DFT results

Compound & Space group & Theory & Result \\
\hline
AlMo$_4$ & I4/m, no. 87 & DFT-PBEsol & conventional cell volume 151.5 Å³; number of atoms in the cell 10 \\
Cs$_3$HfO$_4$Rb & Ima2, no. 46 & r²SCAN+rVV10 & conventional cell volume 992.9 Å³; number of atoms in the cell 36 \\
σ-AlTa$_2$ & P4$_2$/mnm, no. 136 & DFT (r2SCAN) & conventional cell volume 508.8 Å³; number of atoms in the cell 30; volume per atom 16.96 Å³ \\
AsCs$_7$Te$_2$ & Cm, no. 8 & r²SCAN+rVV10 & conventional cell volume 4095 Å³; number of formula units Z 8 \\